DFT results

Formula  Space group  Case  Method  Result
trigonal HgSe₂Zn  P3m1, no. 156  -  DFT-r2SCAN  volume 26 Å³/atom
orthorhombic CsHf₂O₆Sc  Imm2, no. 44  temperature: 300  Boltzmann equation in r2SCAN  mean lattice thermal conductivity in r2SCAN at 300 K 3.91 W/(m K); lattice thermal conductivity in its worst direction at 300 K by the Boltzmann equation in r2SCAN 0.65 W/(m K); ratio of the best direction's lattice thermal conductivity to the worst's at 300 K by the Boltzmann equation in r2SCAN 8.80; mean width of the phonons, as a share of their frequency, at 300 K by the Boltzmann equation in r2SCAN 1.8 %; share of the lattice thermal conductivity that is tunnelling between modes at 300 K by the Boltzmann equation in r2SCAN 7 %
monoclinic AsPSe₃  P2₁/c, no. 14  -  r2SCAN+rVV10  density 4.43 g/cm³; energy above competing phases -2 meV/atom; cohesive energy 3.05 eV/atom
triclinic O₄VW  P1̄, no. 2  -  r2SCAN+U  volume 11 Å³/atom